DFT results

When monoclinic lanthanum orthotantalate is calculated with r2SCAN, the energy above hull is 0.0 meV/atom, the cohesive energy is 7.40 eV/atom, the density is 7.78 g/cm³ and the formation energy with spin-orbit coupling is -3.519 eV/atom.
When KTlAg2Br6 (R3, no. 146) is calculated with r2SCAN+rVV10, the energy above hull is 39 meV/atom, the cohesive energy is 2.63 eV/atom, the density is 5.18 g/cm³ and the formation energy with spin-orbit coupling is -0.772 eV/atom.
We ran r2SCAN on LiDyZrS4 (Imma, no. 74) (remark: 4f levels left out) and found that its energy above hull is 4 meV/atom and its density is 3.97 g/cm³.
When VSi2O6 (C2/c) is calculated with r2SCAN+U, the energy above hull is 62 meV/atom and the density is 3.30 g/cm³.
When C8H8Cl2CoN4S2 (C2/c, no. 15) is calculated with r2SCAN+rVV10, the energy above hull is 255 meV/atom, the cohesive energy is 4.68 eV/atom and the density is 1.89 g/cm³.
We ran r2SCAN+rVV10 on Cs3TlMg2I8 (P-3m1, no. 164) and found that its energy above hull is 66 meV/atom, its cohesive energy is 2.77 eV/atom, its density is 4.08 g/cm³ and its formation energy with spin-orbit coupling is -1.325 eV/atom.
We ran r2SCAN+rVV10 on trichlorobiphenyl (P-1, no. 2) and found that its energy above hull is 193 meV/atom, its cohesive energy is 5.17 eV/atom and its density is 1.67 g/cm³.
When LiTl(SeO4)2 (C2/m, no. 12) is calculated with r2SCAN, the energy above hull is 0.0 meV/atom, the cohesive energy is 3.56 eV/atom, the density is 5.17 g/cm³ and the formation energy with spin-orbit coupling is -0.929 eV/atom.
We ran r2SCAN+rVV10 on Al3Te3I (Pnma, no. 62) and found that its energy above hull is 0.0 meV/atom, its cohesive energy is 3.43 eV/atom, its density is 4.25 g/cm³ and its formation energy with spin-orbit coupling is -0.535 eV/atom.
When Sr2InRh3O8 (R3m, no. 160) is calculated with r2SCAN, the energy above hull is 92 meV/atom, the cohesive energy is 4.89 eV/atom and the density is 6.07 g/cm³.
We ran r2SCAN+rVV10 on Cs2CuAs (Cmcm) and found that its energy above hull is 0.0 meV/atom, its cohesive energy is 2.63 eV/atom and its density is 4.99 g/cm³.
When KHgAsO4 (I-4, no. 82) is calculated with r2SCAN, the energy above hull is 40 meV/atom, the cohesive energy is 3.50 eV/atom, the density is 4.61 g/cm³ and the formation energy with spin-orbit coupling is -1.278 eV/atom.